First-principles data

According to HSE06, a Li self-interstitial (Li_i) in Li8N2Se (#109) has a transition level above valence band (+1/0) of 2.99 eV and a transition level below conduction band (+1/0) of 0.01 eV. At the r²SCAN level, a Sb–vacancy defect pair (SbGe–VO) in rutile GeO2 (remark: at or just beyond a band edge in HSE06) shows a transition level above valence band (+1/0) of 2.97 eV. At the r2SCAN with HSE06 band edges level, P-site N (NP) in CaGa2P2 (#194) shows a transition level above valence band (0/-1) of 0.72 eV and a transition level below conduction band (0/-1) of 0.04 eV. At the r2SCAN with HSE06 band edges level, a vacant P site (VP) in NaZnP (#129) (remark: further charges may be stable) shows a transition level above valence band (+1/0) of 1.23 eV, a transition level below conduction band (+1/0) of 0.54 eV, a transition level above valence band (0/-1) of 1.35 eV and a transition level below conduction band (0/-1) of 0.42 eV. According to HSE06, a Sr self-interstitial (Sr_i) in ordered Sr0.5Ca0.5F2 (#166) (remark: further charges may be stable) has a transition level above valence band (+2/+1) of 8.08 eV, a transition level below conduction band (+2/+1) of 0.96 eV, a transition level above valence band (+1/0) of 8.51 eV and a transition level below conduction band (+1/0) of 0.53 eV. At the r²SCAN level, O-site C (CO) in O66.67Sn33.33 glass (averaged over sites) (remark: the same calculation in HSE06 failed its lab check; a learned potential made the glass; only 2 of 6 sites gave a value) shows a transition level above valence band (-1/-2) of 2.52 eV and a transition level above valence band (0/-2) of 2.62 eV. According to r2SCAN with HSE06 band edges, an interstitial H atom (H_i) in ordered Ba0.5Sr0.5O (#166) has a transition level above valence band (+1/-1) of 3.14 eV and a transition level below conduction band (+1/-1) of 0.86 eV. According to HSE06, a Nb self-interstitial (Nb_i) in corundum-type Mg4Nb2O9 has a transition level above valence band (+4/+3) of 2.80 eV, a transition level below conduction band (+4/+3) of 2.47 eV, a transition level above valence band (+3/+2) of 3.23 eV and a transition level below conduction band (+3/+2) of 2.04 eV. At the r2SCAN with HSE06 band edges level, Ta-site Sn (SnTa) in anosovite-type Ta3N5 (on the 8f position with (x, y, z) = (0, 0.13, 0.56)) shows a transition level above valence band (+3/-1) of 0.43 eV and a transition level below conduction band (+3/-1) of 1.80 eV. At the r2SCAN with HSE06 band edges level, Fe on Ta's site in AlTaO4 (I41md) shows a transition level above valence band (0/-1) of 1.39 eV, a transition level below conduction band (0/-1) of 2.89 eV, a transition level above valence band (-1/-2) of 1.78 eV, a transition level below conduction band (-1/-2) of 2.49 eV, a transition level above valence band (-2/-3) of 4.10 eV and a transition level below conduction band (-2/-3) of 0.18 eV. At the DD-RSH-CAM level, O vacancy in Ba4Zr3O10 (I4/mmm) (site 4e at 0 0 0.07) (remark: further charges may be stable) shows a transition level above valence band (+2/+1) of 4.22 eV, a transition level below conduction band (+2/+1) of 1.68 eV, a transition level above valence band (+1/0) of 5.01 eV and a transition level below conduction band (+1/0) of 0.89 eV. According to r2SCAN+rVV10 with HSE06 band edges, Sb-site O (OSb) in ordered In0.5Al0.5Sb (#115) has a transition level above valence band (+1/-1) of 0.26 eV and a transition level below conduction band (+1/-1) of 1.00 eV. According to r2SCAN+rVV10 with HSE06 band edges, a vacant S site (VS) in SbS2 (#12) (4i Wyckoff site with reduced coordinates (0.49, 0, 0.68)) (remark: further charges may be stable) has a transition level above valence band (+1/0) of 0.21 eV, a transition level below conduction band (+1/0) of 1.14 eV, a transition level above valence band (0/-2) of 0.70 eV and a transition level below conduction band (0/-2) of 0.64 eV. According to DD-RSH-CAM, Nb on W's site in Cu2WO4 (P-1) (site 2i at 0.35 0.64 0.77) (remark: further charges may be stable) has a transition level above valence band (0/-1) of 2.31 eV and a transition level below conduction band (0/-1) of 0.93 eV. At the r²SCAN level, an As–vacancy defect pair (AsSi–VSi) in alpha-quartz SiO2 (#154) (remark: As_Si–v_Si(+1) may not be converged) shows a transition level above valence band (+1/0) of 1.61 eV. At the DD-RSH-CAM level, a vacant O site (VO) in paralaurionite (Pb(OH)Cl) (remark: further charges may be stable) shows a transition level above valence band (+2/0) of 2.32 eV and a transition level below conduction band (+2/0) of 2.29 eV.